Simulation summary

When TiZr$_{2}$Pb$_{3}$O$_{9}$ (Cm, #8) is calculated with DFT-r2SCAN, the 44 component of the elastic stiffness tensor in Voigt notation is 58.7 GPa, the 55 component of the elastic stiffness tensor in Voigt notation is 58.7 GPa, the 66 component of the elastic stiffness tensor in Voigt notation is 61.9 GPa, the 15 component of the elastic stiffness tensor in Voigt notation is 28.4 GPa, the 25 component of the elastic stiffness tensor in Voigt notation is 8.6 GPa and the 35 component of the elastic stiffness tensor in Voigt notation is 6.4 GPa.